DFT results

compound & space group & case & theory & remark & result \\
\hline
Fe3S2Cl5 & Imm2 & - & r2SCAN+U+rVV10 & - & volume per atom 23 Å3/atom \\
SnI$_2$ & C2/m & (1 0 0)-oriented surface, terminated by a half-occupied layer of Sn over I, from the bulk band edges & r2SCAN+rVV10 & - & surface electron affinity χ 3.5 eV \\
Ti$_{24}$SiC$_9$PN$_6$S & Cm & spin-restricted & r2SCAN & - & D$_{calc}$ 4.66 g/cm3; cohesion energy 6.40 eV per atom; DOS(E$_F$) 0.348 per eV per atom \\
MgPdPt$_2$O$_6$ & Cmmm & $\mathrm{v_{Pt}}$ defect & r2SCAN with HSE06 band edges & - & ZPL energy for hole capture by the -3 charge state 1.43 eV; Franck-Condon shift d$_{FC}$ for capture of a hole by a center of charge -3 0.11 eV; peak photon energy emitted if hole capture by the -3 charge state is radiative 1.32 eV; PL band width W(300 K) for hole capture by the -3 state 0.18 eV \\
CoMn$_2$SiO$_4$ & Cm & - & r2SCAN+U & - & E_above_hull 372 meV atom⁻¹; D$_{calc}$ 4.43 g/cm3 \\
AgHg$_2$AlS$_4$ & I$\bar{4}$2m & $\mathrm{Sr_{Ag}}$ defect & HSE06 & - & (+/0) thermodynamic transition level above the valence band edge 1.57 eV; (+/0) thermodynamic transition level below the conduction band edge 0.00 eV \\
Tb$_4$Fe$_2$O$_9$ & P2$_1$/c & - & r2SCAN & 4f moments left out & maximum on-site magnetic moment 3.58 μB; magnetisation μ$_{0M}$ 0.00 T; FM stabilisation energy against the most favourable competing order -107 meV per magnetic atom \\
MgFeAlCr$_3$O$_8$ & P1 & - & r2SCAN+U & - & slope of E$_g$ versus pressure 4.2 meV/GPa; calculated V(dE_g/dV) -0.81 eV; calculated a$_V$ (lowest direct gap) -0.84 eV; d ln M/d ln V 0.18; bulk modulus under hydrostatic loading 192 GPa \\
Bi$_3$InSe$_6$ & P2$_1$/m & - & r2SCAN+rVV10 & - & D$_{calc}$ 7.10 g/cm3; energy above the convex hull of competing phases 17 meV atom⁻¹; cohesion energy 3.13 eV per atom \\
NbMn4Rh & F-43m & - & r2SCAN & - & shear modulus 83.3 GPa; elastic modulus (E) 195 GPa; lateral contraction ratio ν 0.17; D$_{calc}$ 8.20 g/cm3; bulk modulus under hydrostatic loading 98.4 GPa; universal anisotropy 0.00 \\
MgIrPtB & Amm2 & - & r2SCAN & - & plasma frequency ω$_p$ 5.21 eV; RMS Fermi velocity 8.00 ×10⁵ m/s; electrical resistivity times electron MFP 15.3 ×10⁻¹⁶ Ω m²; minimum plasma frequency 3.82 eV; maximum plasma energy ħω_p 6.29 eV; ρλ product along the best axis 10.4 ×10⁻¹⁶ Ω m² \\
Y$_2$Pt$_4$GaPb & P$\bar{3}$m1 & (10$\bar{1}$0)-oriented surface & PBEsol & - & surface energy γ 1.2 J/m² \\